According to r2SCAN+rVV10, Sn3As (Pmm2) has a cell volume V of 105.7 Å³ and a number of atoms in the cell of 4.